{"formula": "CZSiS (Cu2ZnSiS4)", "sg": "#7", "xc": "DFT (r2SCAN)", "unit cell volume [Å³]": 287.0, "number of formula units Z": 2}